When wurtzite AlAs in P63mc is calculated with PBE+D3, the cell volume (4 atoms) is 94.14 Å³. We ran DFT (r2SCAN) on Sr2CaGa2P4 in P1 and found that its cell volume is 433.5 Å³ and its number of formula units Z is 2.